Computed values

crystal & space group & theory & result \\
\hline
bcc Ta & - & GGA-PBEsol & unit-cell volume 35.36 Å³; number of atoms in the cell 2 \\
ZnRb2O2 & Ibam, no. 72 & r²SCAN+rVV10 & cell volume 367.8 Å³; number of atoms in the cell 20 \\
MgO & Fm-3m & LDA & unit-cell volume 72.09 Å³; number of formula units Z 4; volume per atom 9.011 Å³ \\
Cr3Mo2V & Cmmm, no. 65 & r²SCAN & volume of the unit cell (12 atoms) 160.3 Å³; volume per atom 13.36 Å³ \\